When trigonal Zr2Ir2BiSb (space group P3m1) is calculated with r2SCAN+D4, the theoretical density is 11.53 g/cm3 and the decomposition energy (negative if stable) is 2 meV atom⁻¹.
We ran PBE on orthorhombic Ta6Si2B (space group Amm2) and found that its theoretical density is 13.67 g/cm3, its cohesive energy is 7.59 eV per atom and its electronic density of states at the Fermi level N(E_F) is 0.49 per eV per atom.
When trigonal LuSnSbO6 (space group P312) is calculated with r2SCAN, the theoretical density is 7.43 g/cm3 and the cohesive energy is 5.35 eV per atom.
When triclinic Cs4MnS4 (space group P-1) is calculated with r2SCAN, the theoretical density is 3.66 g/cm3, the decomposition energy (negative if stable) is 59 meV atom⁻¹ and the cohesive energy is 3.17 eV per atom.
When monoclinic As2Te2S (space group C2) is calculated with rev-vdW-DF2, the theoretical density is 5.20 g/cm3 and the decomposition energy (negative if stable) is 76 meV atom⁻¹.
When hexagonal Sr3H5 (space group P6_3/mcm) (no spin) is calculated with r2SCAN, the theoretical density is 3.48 g/cm3, the cohesive energy is 2.68 eV per atom and the electronic density of states at the Fermi level N(E_F) is 0.193 per eV per atom.
We ran r2SCAN on Heusler Ni2HfAl (space group Fm-3m) and found that its theoretical density is 9.72 g/cm3, its cohesive energy is 5.45 eV per atom and its electronic density of states at the Fermi level N(E_F) is 0.67 per eV per atom.
We ran PBE on tetragonal Cs4TiTe4 (space group P-42_1c) and found that its theoretical density is 3.85 g/cm3, its decomposition energy (negative if stable) is -9 meV atom⁻¹ and its cohesive energy is 2.98 eV per atom.
When orthorhombic Cs2Po (space group Pnma) is calculated with optB86b-vdW, the theoretical density is 5.19 g/cm3.
When Ti3Ga5 (space group Pmmm) is calculated with r2SCAN, the theoretical density is 6.61 g/cm3, the decomposition energy (negative if stable) is 19 meV atom⁻¹, the cohesive energy is 4.01 eV per atom and the electronic density of states at the Fermi level N(E_F) is 0.45 per eV per atom.
We ran r2SCAN on tetragonal CaThOs4P4 (space group P4/mmm) and found that its theoretical density is 11.56 g/cm3, its decomposition energy (negative if stable) is 68 meV atom⁻¹, its cohesive energy is 6.17 eV per atom and its electronic density of states at the Fermi level N(E_F) is 0.33 per eV per atom.
We ran r2SCAN on tetragonal KCu10Se2 (space group P4/mmm) and found that its theoretical density is 7.06 g/cm3, its decomposition energy (negative if stable) is 38 meV atom⁻¹, its cohesive energy is 3.66 eV per atom and its electronic density of states at the Fermi level N(E_F) is 0.27 per eV per atom.
We ran PBE on monoclinic PrSI (space group P2_1/c) and found that its theoretical density is 5.18 g/cm3 and its decomposition energy (negative if stable) is 36 meV atom⁻¹. Measurements on PrSI (rhombohedral, R-3m) find a density of 4.88 g/cm³ (X-ray density).
When rhombohedral Sr3(AsO4)2 (space group R-3m) is calculated with PBE, the theoretical density is 4.78 g/cm3 and the cohesive energy is 5.02 eV per atom.
We ran PBE on rhombohedral CuSn2P2 (space group R-3m) and found that its theoretical density is 5.62 g/cm3, its decomposition energy (negative if stable) is 168 meV atom⁻¹, its cohesive energy is 3.29 eV per atom and its electronic density of states at the Fermi level N(E_F) is 0.32 per eV per atom.
We ran r2SCAN+rVV10 on monoclinic Mg7Fe4O8(OH)10 (space group Cm) and found that its theoretical density is 3.40 g/cm3, its decomposition energy (negative if stable) is 37 meV atom⁻¹ and its cohesive energy is 4.69 eV per atom.
When tetragonal ThMnAsN (space group P4/nmm) is calculated with r2SCAN, the theoretical density is 8.20 g/cm3, the decomposition energy (negative if stable) is -181 meV atom⁻¹ and the cohesive energy is 5.64 eV per atom.
When hexagonal Ti3Ni3BeSi2 (space group P-62m) is calculated with r2SCAN, the theoretical density is 5.69 g/cm3, the decomposition energy (negative if stable) is 33 meV atom⁻¹, the cohesive energy is 5.26 eV per atom and the electronic density of states at the Fermi level N(E_F) is 0.72 per eV per atom.
When cubic PaTiTc2 (space group Fm-3m) is calculated with r2SCAN, the theoretical density is 11.34 g/cm3, the cohesive energy is 6.26 eV per atom and the electronic density of states at the Fermi level N(E_F) is 0.92 per eV per atom.
When tetragonal LuAcO3 (space group I4/mcm) is calculated with PBEsol, the theoretical density is 10.04 g/cm3.
We ran r2SCAN on cubic BeB2 (space group F-43m) and found that its theoretical density is 2.55 g/cm3 and its cohesive energy is 5.40 eV per atom. As measured, BeB2 (phase not stated) has a density of 2.42 g/cm³ (theoretical density).
When orthorhombic Ca3CrN3 (space group Cmcm) is calculated with r2SCAN, the theoretical density is 3.30 g/cm3, the decomposition energy (negative if stable) is -56 meV atom⁻¹ and the cohesive energy is 4.53 eV per atom.
When CoRu2O6 (space group P-31m) is calculated with r2SCAN+U+rVV10, the theoretical density is 6.27 g/cm3 and the decomposition energy (negative if stable) is 57 meV atom⁻¹.
We ran PBE on tetragonal LiIrSi (space group I4mm) and found that its theoretical density is 10.11 g/cm3, its decomposition energy (negative if stable) is 61 meV atom⁻¹, its cohesive energy is 5.03 eV per atom and its electronic density of states at the Fermi level N(E_F) is 0.20 per eV per atom.